Simulation summary

- Mg3WO6 (P21/c): r²SCAN with the gap of HSE06, with independent particles largest principal refractive index at 633 nm 2.12